Formula & Symmetry & Case & Functional & Calculated band gap [eV] & expt. \\
\hline
Ac$_{2}$MgMnS$_{5}$ & Cmc2$_{1}$ & - & HSE & 2.2 & - \\
Mg$_{3}$WO$_{6}$ & R$\bar{3}$ & - & r²SCAN+U & 3.9 & - \\
Sn$_{2}$GeSiN$_{4}$ & I$\bar{4}$ & - & PBEsol+D3 & 0.0 & - \\
C$_{6}$H$_{9}$Cl$_{3}$N$_{2}$O$_{5}$Sn & P$\bar{1}$ & - & HSE & 4.1 & - \\
alpha-La$_{2}$WO$_{6}$ & - & - & r²SCAN & 3.3 & - \\
KMnIrAs$_{2}$ & I$\bar{4}$m2 & - & r²SCAN & 0.0 & - \\
Sr$_{3}$Zn & P4/mmm & - & N12-SX & 0.0 & - \\
perovskite cerium scandate & - & - & r²SCAN & 0.8 & band gap 2.91 eV \\
NpSbSe & P4/nmm & - & MVS & 0.0 & - \\
Ru$_{2}$O$_{5}$ & C2/m & - & GW (G0W0@r²SCAN) & 0.7 & - \\
Zr$_{4}$AgZn & P4/mmm & - & r²SCAN & 0.0 & - \\
beta-bismuth oxide & - & - & HSE & 2.8 & band gap 2.58 eV (β, indirect) \\
InGa$_{3}$P$_{3}$As & P3m1 & - & HSE & 1.5 & - \\
Fe$_{4}$Sb$_{2}$O$_{9}$ & Pbam & - & r²SCAN+U & 2.4 & - \\
Sr$_{2}$Ag(PO$_{4}$)$_{2}$ & C2/m & - & HSE & 2.2 & - \\
Zr$_{3}$TiO$_{8}$ & Ia$\bar{3}$ & - & HSE & 4.5 & - \\
HfNb$_{2}$Pd$_{15}$Si$_{3}$ & Cmmm & +1.6% uniaxial strain along [010], other dimensions held & HSE & 0.0 & - \\
SnS$_{3}$ & P2$_{1}$/m & - & HSE & 1.0 & - \\
GdPuSe$_{2}$ & R$\bar{3}$m & - & HSE & 0.0 & - \\
C$_{24}$H$_{26}$O$_{6}$S$_{2}$ & P$\bar{1}$ & - & HSE & 3.7 & - \\
SrPbMgH$_{6}$ & P3m1 & on the lattice of BaSrMgH6 & HSE & 2.6 & - \\
Ir$_{2}$CoZn & - & (100)-oriented film, about 9 Å thick, with Ni for the outermost Co & GGA-PBEsol & 0.0 & - \\
Y$_{2}$CH$_{2}$ & P$\bar{3}$m1 & - & HSE & 0.0 & - \\
thortveitite (scandium disilicate) & C2/m & - & DD-r²SCANH & 8.1 & - \\